Simulation summary

Within HSE06, as a correction to r²SCAN+rVV10, PbEr2I2(0001) (space group R-3m, No. 166) (remark: 4f levels left out) is found to have a surface ionization energy (HSE06) of 4.01 eV and a surface hybrid-functional (HSE06) electron affinity at the most stable facet of 3.76 eV.